Simulation summary

Compound  Symmetry  System  Functional  Remark  Result  experiment
AlCoIrSc  F-43m  -  MN12-SX  doubtful  theoretical smallest valence-to-conduction band gap at the same k-point 0.347 eV  -
AlAu2BSe4  I-4  -  DD-r2SCANH  -  theoretical smallest valence-to-conduction band gap at the same k-point 1.299 eV  -
SbNSe  P21/c  (001) in-plane biaxial strain of +1%  HSE06+D3(BJ)  -  theoretical smallest valence-to-conduction band gap at the same k-point 1.775 eV  -
Sr4N2FCl  R-3m  -  DFT-HSE06  -  theoretical smallest valence-to-conduction band gap at the same k-point 2.882 eV  -
8H-SiC  P63mc  at 2 GPa  HISS  -  theoretical smallest valence-to-conduction band gap at the same k-point 4.461 eV  SiC (cubic, F-43m) at ambient pressure: smallest direct gap = 6.0 eV (300 K)
Bi2SrS4  R-3m  -  vdW-DF-cx  -  theoretical smallest valence-to-conduction band gap at the same k-point 1.038 eV  -
Zn4RbP3  R-3m  -  DFT-PBEsol  -  theoretical smallest valence-to-conduction band gap at the same k-point 0.384 eV  -
MgBa2Te2Cl2  I4/mmm  -  DD-RSH-CAM  -  theoretical smallest valence-to-conduction band gap at the same k-point 3.239 eV  -
CuCsS  Cmcm  -  DFT-HSE06  -  theoretical smallest valence-to-conduction band gap at the same k-point 2.722 eV  -
BaO  P63/mmc  at 2 GPa  TASK  -  theoretical smallest valence-to-conduction band gap at the same k-point 3.835 eV  BaO (NaCl type, Fm-3m) at ambient pressure: smallest direct gap = 3.98 eV (single crystal, 2 K, direct gap at X point)
ZnCaK2F6  Fm-3m  -  DFT-HSE06  -  theoretical smallest valence-to-conduction band gap at the same k-point 8.082 eV; modulus of rigidity (Hill average) 27.64 GPa; modulus of elasticity (Hill average) 72.29 GPa; elastic modulus C11 116.4 GPa; elastic modulus C12 35.86 GPa; elastic modulus C44 21.40 GPa  -
AuCs2As  Cmcm  +1.5% biaxial strain parallel to (001), zero out-of-plane strain  DFT-HSE06  -  theoretical smallest valence-to-conduction band gap at the same k-point 1.617 eV  -